BLYP predicts that Y4ZnSi3 (space group P4/mmm) has a unit-cell volume of 184.4 Å³ and a number of atoms in the cell of 8.
r²SCAN predicts that Cd4SSe3 (space group R-3m) has a unit-cell volume (hexagonal axes) of 534.8 Å³ and a number of formula units Z of 3.
r²SCAN predicts that Ca2MnPt4Si3 (space group P-4m2) has a unit-cell volume of 177.2 Å³ and a number of formula units Z of 1.
HSE06 predicts that Cs2SrZn2Se3S (space group Cm) has a unit-cell volume of 559.6 Å³ and a number of formula units Z of 2.